First-principles data

We ran DFT-r2SCAN on HfTi3Al2 (P-3m1) and found that its hafnium electric field gradient (V_zz) is -3.25 ×10²¹ V/m², its η of the EFG at Hf is 0.00, its size of the Hf NMR quadrupolar coupling C_Q is 265 MHz, its highest Hf NQR frequency is 56.7 MHz, its aluminum electric field gradient (V_zz) is 1.00 ×10²¹ V/m² and its η of the EFG at Al is 0.00.
When As₂B₃Li₃O₉ (P2₁/c) is calculated with HSE06, on the structure from r²SCANh, of the electrons alone, at long wavelengths, the HSE06 refractive index is 1.748 and the HSE06 birefringence is 0.184.